Simulation summary

Q: What does r2SCAN+rVV10 give for Pb4GeTeS4 (space group R-3m)?
A: The unit cell volume (hexagonal axes, 30 atoms) is 787.2 Å³ and the volume per atom is 26.24 Å³.